Within r²SCAN with HSE06 band edges, the S<sub>Hg</sub> defect in MgHgS<sub>2</sub> (#156) (remark: further charges may be stable) is found to have a number of unpaired electrons per defect of charge +2 of 0.00, a number of unpaired electrons per defect of charge +1 of 1, a number of unpaired electrons per defect of charge 0 of 0.00 and a number of unpaired electrons per defect of charge -2 of 0.00.

N on S's site in CdAlSbS (R3m) (in the growth that favours it most) was studied in r²SCAN+rVV10 with HSE06 band edges, where its defect formation energy at mid-gap equals 3.08 eV.